Calculated properties

Q: What does DFT (r2SCAN) give for NbNi₉Al₂ (#123)?
A: The d ln M/d ln V is 1.20 and the B is 212 GPa.

Q: What does RPA@r²SCAN give for YSeF (P-6m2)?
A: The formation energy is -3.16 eV atom⁻¹.

Task: estimate the DFT (r2SCAN) result for ScMg3Ag (Pnma).
Answer: intraband plasma frequency 3.40 eV, √⟨v_F²⟩ 3.95 ×10⁵ m/s, product of electrical resistivity ρ and carrier mean free path λ 18.3 ×10⁻¹⁶ Ω m², minimum plasma frequency 3.10 eV, Drude plasma energy (maximum over directions) 3.93 eV and figure of merit ρλ along the optimal transport axis 14.1 ×10⁻¹⁶ Ω m²

Q: What does RPBE give for the FeIrAl₂ (111) surface (#123)?
A: The RPBE ΔE_ads(*Cl) is -0.797 eV.

Task: estimate the DD-r²SCANH with spin-orbit coupling result for NaInGeSe₄ (#82).
Answer: energy by which the lowest direct gap exceeds the band gap with the DD-r2SCANH functional 0.01 eV

Task: estimate the r²SCAN+rVV10 result for Sr₂SnAsP (#11).
Answer: mean Bader atomic volume of strontium 21.1 Å³, mean Bader atomic volume of tin 33.8 Å³, mean Bader atomic volume of arsenic 38.6 Å³ and mean Bader atomic volume of phosphorus 37.1 Å³

Task: estimate the DFT-PBEsol result for Nb₂Ru₃In (#123).
Answer: computed band gap E_g 0.00 eV

Task: estimate the r²SCAN+U+rVV10 result for KYVBr₆ (#163).
Answer: modulus of the bromine nuclear quadrupole coupling e²Qq/h 87.2 MHz and maximum bromine nuclear quadrupole resonance (NQR) frequency 45.2 MHz

Q: What does DFT-PBEsol give for Ba2HgO3 (R-3m) (remark: without LO-TO splitting)?
A: The top zone-centre optical mode is 654 cm⁻¹.

Q: What does DFT (r2SCAN) give for PrNi₉Si₂ (#141)?
A: The occupation n_5d per Pr atom is 2.4, the Pr 5d-band center vs. E_F (occupied states) is -2.85 eV, the occupation n_3d per Ni atom is 8.9, the Ni 3d-band center vs. E_F (occupied states) is -1.97 eV, the occupation n_3p per Si atom is 3.1 and the Si 3p-band center vs. E_F (occupied states) is -4.75 eV.

Q: What does r²SCAN+rVV10 give for bilayer ZrGeTe (remark: this method failed a lab check: work of separation)?
A: The W_sep is 0.479 J m⁻².

Task: estimate the DFT (r2SCAN) result for LiBS₂O₈ (#7).
Answer: elastic constant C44 20.5 GPa, elastic constant C55 17.1 GPa, elastic constant C66 16.7 GPa, elastic constant C15 1.1 GPa, elastic constant C25 -2.4 GPa and elastic constant C35 -7.3 GPa

Task: estimate the DFT (r2SCAN) result for the (101) surface of TlTaS3 (Pnma) (ending in Tl (out of TlS2) over S, Tl, 2 S (out of TlS2) and Ta).
Answer: computed energy gap at the surface 0.38 eV

Q: What does DFT (r2SCAN) give for AcHSe (P63/mmc)?
A: The shortest Ac–H distance is 2.48 Å and the shortest Ac–Se distance is 3.23 Å.

Task: estimate the DFT (r2SCAN) result for MgHg₃S₄ (#121).
Answer: minimum optical phonon frequency ω_min at the Γ point (imaginary modes negative) 25.55 cm⁻¹

Q: What does r²SCAN with HSE06 band edges give for a vacant N site (Va_N) in Hf₂ON₂ (#139) (remark: further charges may be stable)?
A: The ZPL position for electron capture by a center of charge +2 is 1.88 eV, the E_rel (e⁻ capture at q = +2) is 0.49 eV, the average phonon energy for electron capture in charge state +2 is 58 meV, the lower bound on the Huang–Rhys factor S for electron capture in charge state +2 is 8.4 and the emission peak energy for radiative electron capture in charge state +2 is 1.39 eV.

Q: What does hybrid DFT (HSE06) give for interstitial H next to interstitial O in bixbyite In2O3 (Ia-3)?
A: The E_b (positive if bound) for Fermi energy at mid-gap is 0.15 eV, the E_b (positive if bound) for Fermi energy at the conduction band edge is 1.31 eV and the E_b (positive if bound) for neutral pair from neutral constituents is 0.56 eV.

Q: What does r²SCAN+rVV10 give for TaVSe3 (C2/m)?
A: The E_exf is 22.1 meV/Å^2, the per-atom exfoliation energy is 70 meV atom⁻¹ and the monolayer E_vac − E_VBM is 5.08 eV.

Task: estimate the HSE06 + SOC result for tetragonal LaBiOS₂.
Answer: intrinsic conductivity normalised by the relaxation time τ at 600 K 0.027 ×10¹⁸ per Ω m s and intrinsic conductivity normalised by the relaxation time τ at 900 K 0.36 ×10¹⁸ per Ω m s

Task: estimate the PET-OMAD-S (machine-learned potential) result for SrPd₂Au (#166).
Answer: minimum optical phonon frequency ω_min at the Γ point (imaginary modes negative) 45.54 cm⁻¹

Q: What does r²SCAN+rVV10 give for Ta₂Sb₂S₇ (#44) (at T = 600 K)?
A: The κ_L is 1.4 W/(m K), the isotope-pure lattice thermal conductivity (LTC) is 1.4 W/(m K), the lattice thermal conductivity κ_L for 100 nm grains is 1.1 W/(m K), the lattice thermal diffusivity α_L is 0.91 mm²/s, the C_V per unit volume is 1.58 MJ/(m³ K) and the heat-capacity-weighted anharmonic linewidth-to-frequency ratio in percent is 4.2.

Q: What does r²SCAN+U give for Na5Cr(PO4)2F2 (P-3)?
A: The main component V_zz of the EFG tensor at Cr is 2.39 ×10²¹ V/m², the asymmetry parameter of the electric field gradient at Cr is 0.75, the modulus of the chromium nuclear quadrupole coupling e²Qq/h is 8.68 MHz, the maximum chromium nuclear quadrupole resonance (NQR) frequency is 4.73 MHz, the main component V_zz of the EFG tensor at P is -2.51 ×10²¹ V/m² and the asymmetry parameter of the electric field gradient at P is 0.97.

Task: estimate the DFT-PBEsol result for NbNiCu (#107) (remark: without LO-TO splitting).
Answer: top zone-centre optical mode 260 cm⁻¹

Q: What does r²SCAN+rVV10 give for Gd₂GePo (#166)?
A: The modulus of the Gd atomic spin moment with SO coupling is 7.04 μB.